Task: estimate the HSE06 + SOC result for conduction electrons in Cu2ZnGeSe2S2 in No. 31.
Answer: largest ratio of power factor to scattering time at 300 K with a thermopower of at least 100 μV/K in magnitude 1.6 ×10¹⁰ W/(m K² s) and largest ratio of power factor to scattering time at 600 K with a thermopower of at least 100 μV/K in magnitude 15 ×10¹⁰ W/(m K² s)

Q: What does r2SCAN + SOC give for conduction electrons in Bi2MgS4 in No. 12?
A: The maximum PF/τ at 300 K is 9.3 ×10¹⁰ W/(m K² s), the maximum PF/τ at 600 K is 13 ×10¹⁰ W/(m K² s) and the maximum PF/τ at 900 K is 16 ×10¹⁰ W/(m K² s).

Q: What does r2SCAN + SOC give for free holes in Sr2AuAs in No. 225 (remark: The undoped crystal's own electrons and holes change the coefficient by 10 μV/K or more up to 10¹⁸ per cm³ at 600 K and up to 10¹⁹ at 900 K, and the second set's often at heavier doping and lower temperature too. Those values hang on the gap, and on giving electrons and holes the same relaxation time. r2SCAN usually makes a gap too narrow. HSE06 gives these bands a gap of 0.72 eV)?
A: The largest ratio of power factor to scattering time at 300 K with a thermopower of at least 100 μV/K in magnitude is 15 ×10¹⁰ W/(m K² s).

Task: estimate the HSE06 + SOC result for conduction electrons in YIrGe2 in No. 71.
Answer: maximum PF/τ at 300 K 0.73 ×10¹⁰ W/(m K² s), maximum PF/τ at 600 K 2.2 ×10¹⁰ W/(m K² s) and maximum PF/τ at 900 K 2.7 ×10¹⁰ W/(m K² s)

Q: What does r2SCAN + SOC give for conduction electrons in BaSr(SeO3)2 in No. 148?
A: The maximum PF/τ at 300 K is 22 ×10¹⁰ W/(m K² s), the maximum PF/τ at 600 K is 36 ×10¹⁰ W/(m K² s) and the maximum PF/τ at 900 K is 41 ×10¹⁰ W/(m K² s).

Task: estimate the r2SCAN + SOC result for conduction electrons in TiGeTe6 in No. 12 (remark: The undoped crystal's own electrons and holes change the coefficient by 10 μV/K or more up to 10¹⁹ per cm³ at 600 K and up to 10²⁰ at 900 K, and the second set's often at heavier doping and lower temperature too. Those values hang on the gap, and on giving electrons and holes the same relaxation time. r2SCAN usually makes a gap too narrow. HSE06 gives these bands a gap of 0.48 eV).
Answer: maximum PF/τ at 300 K 16 ×10¹⁰ W/(m K² s), maximum PF/τ at 600 K 29 ×10¹⁰ W/(m K² s) and maximum PF/τ at 900 K 30 ×10¹⁰ W/(m K² s)

Task: estimate the r2SCAN + SOC result for electrons in BaIn2Se2S2 in Cccm.
Answer: largest ratio of power factor to scattering time at 300 K with a thermopower of at least 100 μV/K in magnitude 9.8 ×10¹⁰ W/(m K² s)

Task: estimate the HSE06 + SOC result for conduction electrons in Ga4SnSb2Se in No. 121.
Answer: maximum PF/τ at 300 K 4.3 ×10¹⁰ W/(m K² s), maximum PF/τ at 600 K 16 ×10¹⁰ W/(m K² s) and maximum PF/τ at 900 K 35 ×10¹⁰ W/(m K² s)

Task: estimate the r2SCAN + SOC result for free holes in Be2(BO3)F in No. 167.
Answer: maximum PF/τ at 300 K 13 ×10¹⁰ W/(m K² s), maximum PF/τ at 600 K 32 ×10¹⁰ W/(m K² s) and maximum PF/τ at 900 K 44 ×10¹⁰ W/(m K² s)

Task: estimate the r2SCAN + SOC result for conduction electrons in C10H14CdN4O4 in No. 2.
Answer: maximum PF/τ at 300 K 7.3 ×10¹⁰ W/(m K² s), maximum PF/τ at 600 K 11 ×10¹⁰ W/(m K² s) and maximum PF/τ at 900 K 14 ×10¹⁰ W/(m K² s)

Task: estimate the r2SCAN + SOC result for free holes in defect chalcopyrite HgAl2Te4.
Answer: maximum PF/τ at 300 K 7.7 ×10¹⁰ W/(m K² s), maximum PF/τ at 600 K 24 ×10¹⁰ W/(m K² s) and maximum PF/τ at 900 K 39 ×10¹⁰ W/(m K² s)

Task: estimate the r2SCAN + SOC result for free holes in NbO2 (niobium dioxide) in No. 14 (remark: The undoped crystal's own electrons and holes change the coefficient by 10 μV/K or more up to 10¹⁸ per cm³ at 300 K, up to 10²⁰ at 600 K and up to 10²¹ at 900 K, and the second set's often at heavier doping and lower temperature too. Those values, of which some even have their sign reversed, hang on the gap, and on giving electrons and holes the same relaxation time. r2SCAN usually makes a gap too narrow. HSE06 gives these bands a gap of 0.99 eV).
Answer: maximum PF/τ at 300 K 13 ×10¹⁰ W/(m K² s), maximum PF/τ at 600 K 19 ×10¹⁰ W/(m K² s) and maximum PF/τ at 900 K 13 ×10¹⁰ W/(m K² s)

Task: estimate the r2SCAN + SOC result for holes in K3BAs2 in C2/c.
Answer: maximum PF/τ at 300 K 5.8 ×10¹⁰ W/(m K² s), maximum PF/τ at 600 K 15 ×10¹⁰ W/(m K² s) and maximum PF/τ at 900 K 22 ×10¹⁰ W/(m K² s)

Task: estimate the r2SCAN + SOC result for conduction electrons in ZrGeF6 in No. 13 (remark: The electrons are so heavy that they may hop rather than move in bands, which the calculation assumes).
Answer: maximum PF/τ at 300 K 7.6 ×10¹⁰ W/(m K² s), maximum PF/τ at 600 K 7.3 ×10¹⁰ W/(m K² s) and maximum PF/τ at 900 K 6.2 ×10¹⁰ W/(m K² s)

Q: What does HSE06 + SOC give for conduction electrons in TlBr2 in No. 52?
A: The maximum PF/τ at 300 K is 7.5 ×10¹⁰ W/(m K² s), the maximum PF/τ at 600 K is 16 ×10¹⁰ W/(m K² s) and the maximum PF/τ at 900 K is 22 ×10¹⁰ W/(m K² s).

Q: What does HSE06 + SOC give for free holes in Ca3BN3 in No. 123?
A: The maximum PF/τ at 300 K is 14 ×10¹⁰ W/(m K² s), the maximum PF/τ at 600 K is 28 ×10¹⁰ W/(m K² s) and the maximum PF/τ at 900 K is 40 ×10¹⁰ W/(m K² s).

Task: estimate the HSE06 + SOC result for conduction electrons in NaLi3(NH2)4 in No. 82.
Answer: maximum PF/τ at 300 K 3.1 ×10¹⁰ W/(m K² s), maximum PF/τ at 600 K 8.5 ×10¹⁰ W/(m K² s) and maximum PF/τ at 900 K 15 ×10¹⁰ W/(m K² s)

Task: estimate the HSE06 + SOC result for free holes in MoO2F2 (molybdenum difluoride dioxide) in No. 26.
Answer: maximum PF/τ at 300 K 10 ×10¹⁰ W/(m K² s), maximum PF/τ at 600 K 19 ×10¹⁰ W/(m K² s) and maximum PF/τ at 900 K 26 ×10¹⁰ W/(m K² s)

Q: What does HSE06 + SOC give for electrons in BaBi2O4 in C2/m?
A: The maximum PF/τ at 300 K is 10 ×10¹⁰ W/(m K² s), the maximum PF/τ at 600 K is 22 ×10¹⁰ W/(m K² s) and the maximum PF/τ at 900 K is 30 ×10¹⁰ W/(m K² s).

Q: What does r2SCAN + SOC give for conduction electrons in BeBr2 (beryllium bromide) in No. 72?
A: The maximum PF/τ at 300 K is 9.6 ×10¹⁰ W/(m K² s), the maximum PF/τ at 600 K is 31 ×10¹⁰ W/(m K² s) and the maximum PF/τ at 900 K is 55 ×10¹⁰ W/(m K² s).

Q: What does r2SCAN + SOC give for electrons in ErB2C2 in P4/mbm (remark: The undoped crystal's own electrons and holes change the coefficient by 10 μV/K or more up to 10²⁰ per cm³ at 300 K, up to 10²¹ at 600 K and up to 10²¹ at 900 K, and the second set's often at heavier doping and lower temperature too. Those values hang on the overlap, and on giving electrons and holes the same relaxation time. r2SCAN can close a real gap. In the DFT code and without spin-orbit coupling, HSE06 gives these bands no gap)?
A: The maximum PF/τ at 300 K is 1.9 ×10¹⁰ W/(m K² s), the maximum PF/τ at 600 K is 5.9 ×10¹⁰ W/(m K² s) and the maximum PF/τ at 900 K is 10 ×10¹⁰ W/(m K² s).

Task: estimate the r2SCAN + SOC result for conduction electrons in Hf2Ni2GaSb in No. 122 (remark: The undoped crystal's own electrons and holes change the coefficient by 10 μV/K or more up to 10¹⁸ per cm³ at 600 K and up to 10¹⁹ at 900 K, and the second set's often at heavier doping and lower temperature too. Those values hang on the gap, and on giving electrons and holes the same relaxation time. HSE06 gives these bands a gap of 0.50 eV).
Answer: maximum PF/τ at 300 K 15 ×10¹⁰ W/(m K² s), maximum PF/τ at 600 K 37 ×10¹⁰ W/(m K² s) and maximum PF/τ at 900 K 64 ×10¹⁰ W/(m K² s)

Q: What does r2SCAN + SOC give for free holes in Ag2HgGeTe3S in No. 8 (remark: The undoped crystal's own electrons and holes change the coefficient by 10 μV/K or more up to 10¹⁹ per cm³ at 600 K and up to 10²⁰ at 900 K, and the second set's often at heavier doping and lower temperature too. Those values, of which some even have their sign reversed, hang on the gap, and on giving electrons and holes the same relaxation time. r2SCAN usually makes a gap too narrow. HSE06 gives these bands a gap of 0.62 eV)?
A: The maximum PF/τ at 300 K is 8.9 ×10¹⁰ W/(m K² s), the maximum PF/τ at 600 K is 27 ×10¹⁰ W/(m K² s) and the maximum PF/τ at 900 K is 45 ×10¹⁰ W/(m K² s).

Task: estimate the HSE06 + SOC result for conduction electrons in Ca3AsCl3 in No. 221.
Answer: maximum PF/τ at 300 K 12 ×10¹⁰ W/(m K² s), maximum PF/τ at 600 K 34 ×10¹⁰ W/(m K² s) and maximum PF/τ at 900 K 62 ×10¹⁰ W/(m K² s)